crystal	symmetry	system	functional	remark	result	experiment
CdZnF5	C2/c, monoclinic	-	r2SCAN meta-GGA	-	ΔHf -2.13 eV per atom	-
K4ScNp3S8	R-3m, rhombohedral	-	r2SCAN+rVV10	-	energy above the convex hull 12 meV/atom; cohesive energy (E_coh) 4.91 eV per atom; mass density 4.67 g/cm^3; DFT+SOC formation energy -1.919 eV per atom	-
ordered InSe0.75S0.25	-	Cl_{S} defect (site 2 of 2) in a sheet, 1 in 4	r2SCAN meta-GGA	-	lattice constant a 4.029 angstrom; b 13.90 angstrom; distance between the outermost atomic planes 5.484 angstrom; ⟨dNN⟩ (dopant site, 3-fold coordination) 2.739 angstrom; relative variation of the area per atom 1.232 %	-
LaSc4In5	P4/mmm, tetragonal	-	r2SCAN meta-GGA	-	imaginary part of the interband dielectric function at 0.5 eV 43; imaginary part of the interband dielectric function at 0.75 eV 54; imaginary part of the interband dielectric function at 1 eV 40; imaginary part of the interband dielectric function at 1.25 eV 37; imaginary part of the interband dielectric function at 1.5 eV 28; imaginary part of the interband dielectric function at 2 eV 21	-
Zr3Pd4Ga4	Immm, orthorhombic	-	r2SCAN meta-GGA	-	absorption cross section per unit volume of a small sphere in water from 400 to 700 nm 17 μm²/μm³; absorption cross section per unit volume of a small sphere in water from 700 to 1350 nm 4.8 μm²/μm³	-
BaRh2Ge4S6	Pbca, orthorhombic	-	r2SCAN shifted to the HSE06 gap	-	long-wavelength limit of the optical refractive index n∞ 3.13; optical dielectric constant 9.83; real refractive index (589 nm) 3.89; long-wavelength Δn 0.137; Δn(589 nm) 0.526; energy at which direct absorption first reaches 1 per micrometre 2.06 eV	-
W2MoS5Te	Cm	-	rVV10	doubtful	electron effective mass 0.71 m_0	-
V12MnGa3	Pmmm	-	r2SCAN meta-GGA	-	resistivity–mean free path product along the worst axis 19.4 ×10⁻¹⁶ Ω m²; degree of transport spin polarisation -29 %	-
rock-salt sodium iodide	-	-	r2SCANh	-	θ_Debye 169 K	Debye temperature 167 K (NaCl structure, 298 K, from elastic constants)
Li2USe3	C2/m, monoclinic	-	r2SCAN meta-GGA	-	U magnetic moment 2.02 μ_B	-
LiYS2	I41/amd, tetragonal	+1.6% biaxial strain in the (001) plane	GGA-PBEsol	-	softest optical mode frequency at q = 0 (negative if unstable) 103.9 cm⁻¹; ⟨ε∞⟩ 6.264; direction-averaged n(0) 2.503; Δn (ne − no) -0.034	-
TiGeSi	C2/c, monoclinic	-	r2SCAN meta-GGA	-	N(EF) 0.36 per eV per atom	-